orthorhombic H<sub>5</sub>LiNi<sub>3</sub> (No. 63) | DFT (r2SCAN) | unit cell volume 231.5 Å³ | number of formula units Z 4
tetragonal GaGe<sub>2</sub>NiSr (No. 107) | AM05 | volume of the conventional unit cell (10 atoms) 187.0 Å³ | volume per atom 18.70 Å³
triclinic Li<sub>6</sub>P<sub>4</sub>S<sub>16</sub>Zn<sub>3</sub> (No. 1) | DFT (r2SCAN) | volume of the unit cell (29 atoms) 606.4 Å³
YRhH4 (Cmcm) | DFT (PBEsol) | unit cell volume (Z = 4) 212.4 Å³ | volume per atom 8.850 Å³
rhombohedral Al<sub>2</sub>In<sub>3</sub>N<sub>2</sub>Sb<sub>3</sub> (No. 160) | MACE-MPA-0 (machine-learned potential) | unit cell volume (hexagonal axes) 745.4 Å³ | number of atoms in the cell 30
rhombohedral AsBa<sub>2</sub>GaPd<sub>6</sub> (No. 166) | PET-MAD-S 1.6 (machine-learned potential) | unit cell volume (hexagonal axes) 656.9 Å³ | number of atoms in the cell 30
tetragonal Al<sub>3</sub>BaGe (No. 123) | DFT (r2SCAN) | unit cell volume 236.1 Å³ | number of formula units Z 2
hexagonal AsMnZr (No. 189) | DFT (r2SCAN) | unit-cell volume (9 atoms) 150.5 Å³
triclinic C<sub>20</sub>H<sub>16</sub>Cl<sub>4</sub>Cu<sub>4</sub>N<sub>4</sub> (No. 2) | rVV10 | volume of the conventional unit cell (48 atoms) 543.6 Å³ | volume per atom 11.32 Å³
monoclinic GeMnN<sub>5</sub>Si<sub>2</sub> (No. 8) | DFT (r2SCAN) | unit-cell volume (Z = 2) 181.1 Å³
orthorhombic CoCsO<sub>2</sub> (No. 63) | r²SCAN+U | volume of the conventional unit cell (Z = 4) 355.4 Å³ | volume per atom 22.21 Å³
T-O<sub>4</sub>TaY | DFT (r2SCAN) | unit cell volume (24 atoms) 296.4 Å³